Computed values

When MoPd6Cu (No. 123) is calculated with r2SCAN meta-GGA, the interband ε2 (0.5 eV) is 77, the interband ε2 (0.75 eV) is 69, the interband ε2 (1 eV) is 64, the interband ε2 (1.25 eV) is 56, the interband ε2 (1.5 eV) is 69 and the interband ε2 (2 eV) is 34.
We ran r2SCAN meta-GGA on Nd2MgNi2 (P4/mbm) and found that its field gradient Vzz (Mg) is 0.69 ×10²¹ V/m², its field gradient's asymmetry (Mg) is 0.00, its quadrupole coupling size (Mg) is 3.31 MHz, its highest NQR line (Mg) is 0.993 MHz, its field gradient Vzz (Ni) is 3.65 ×10²¹ V/m² and its field gradient's asymmetry (Ni) is 0.11.